First-principles data

Within r2SCAN+U+rVV10, K3Ag2MnCl8 (P-3m1) is found to have an Ag atomic magnetic moment μ(Ag) of -0.09 μ_B and a Mn atomic magnetic moment μ(Mn) of 4.11 μ_B.
NbMn2Pt9 (P4/mmm) was studied in r²SCAN, where its Nb atomic magnetic moment μ(Nb) equals 0.03 μ_B and its Mn atomic magnetic moment μ(Mn) equals 4.16 μ_B.
Within r²SCAN, EuZn2PN4 (I-42m) is found to have a Eu atomic magnetic moment μ(Eu) of 6.24 μ_B.
Cu6CoF12 (P-1) was studied in r2SCAN+U, where its Co atomic magnetic moment μ(Co) equals -2.61 μ_B.
Within r²SCAN, Nb6PtSb (Pm-3) is found to have a Nb atomic magnetic moment μ(Nb) of 0.14 μ_B and a Pt atomic magnetic moment μ(Pt) of 0.16 μ_B.
Within r2SCAN+rVV10, Ag2PbNpBr8 (P-1) is found to have a Np atomic magnetic moment μ(Np) of 2.98 μ_B.
Within r2SCAN+U, Rb2NiPdCl6 (Fm-3m) is found to have a Ni atomic magnetic moment μ(Ni) of 1.54 μ_B, a Pd atomic magnetic moment μ(Pd) of -1.14 μ_B and a Cl atomic magnetic moment μ(Cl) of -0.05 μ_B.
FeCoPt2 (I4/mmm) was studied in r²SCAN, where its Fe atomic magnetic moment μ(Fe) equals 3.38 μ_B, its Co atomic magnetic moment μ(Co) equals 2.13 μ_B and its Pt atomic magnetic moment μ(Pt) equals 0.38 μ_B.
Within r2SCAN+U, NiIrF6 (P-31c) is found to have a Ni atomic magnetic moment μ(Ni) of 1.76 μ_B, an Ir atomic magnetic moment μ(Ir) of 0.53 μ_B and a F atomic magnetic moment μ(F) of 0.06 μ_B.
Within r2SCAN+rVV10, K4LiCe3S8 (R-3m) is found to have a Ce atomic magnetic moment μ(Ce) of 0.39 μ_B.
Within r²SCAN, Fr2KCdF6 (Fm-3m) is found to have a Cd atomic magnetic moment μ(Cd) of 0.20 μ_B and a F atomic magnetic moment μ(F) of 0.14 μ_B.
Ti5MnSb2 (I4/mcm) was studied in r²SCAN, where its Mn atomic magnetic moment μ(Mn) equals 2.62 μ_B.